Calculated properties

| formula | symmetry | functional | result |
|---|---|---|---|
| C8 Mo1 Si6 Ti1 | R3m, #160 | r²SCAN | volume of the unit cell (hexagonal axes, 48 atoms) 527.5 Å³ |
| O7 Ti2 V2 | C2/m, #12 | r2SCAN+U | cell volume (22 atoms) 266.6 Å³; volume per atom 12.12 Å³ |
| brucite Mg(OH)2 | P-3m1 | PET-MAD (a learned potential that was trained on r2SCAN), at its own relaxed structure and not DFT's | cell volume (Z = 1) 40.00 Å³ |
| Ge4 Hf1 Ni2 Ti1 | P4mm, #99 | GGA-PBEsol | cell volume V 118.7 Å³; number of formula units Z 1 |
| Mg2FeH6 | Fm-3m | PET-OMat-S (machine-learned potential) | cell volume 262.3 Å³; number of formula units Z 4 |
| O3-LiCoO2 | - | GGA-PBEsol | unit cell volume (hexagonal axes) 94.92 Å³; number of atoms in the cell 12 |
| PbGa3Te3I2 | P3m1 | r2SCAN+rVV10 | conventional cell volume (18 atoms) 605.9 Å³; volume per atom 33.66 Å³ |
| La3 O2 S1 | P-3m1, #164 | r2SCAN+rVV10+SOC | unit-cell volume (6 atoms) 116.6 Å³; volume per atom 19.43 Å³ |
| Cr1 W1 | Cmmm, #65 | r²SCAN | conventional cell volume 57.24 Å³; number of formula units Z 2 |
| Ru2 Ti1 W1 | P4/mmm, #123 | GGA-PBEsol | unit cell volume 57.25 Å³; number of formula units Z 1; volume per atom 14.31 Å³ |
| ZnSn4 | Ccce | r²SCAN | cell volume (20 atoms) 506.5 Å³ |
| ScMnCo3Ni | R3m | r²SCAN | conventional cell volume (hexagonal axes) 232.0 Å³; number of atoms in the cell 18; volume per atom 12.89 Å³ |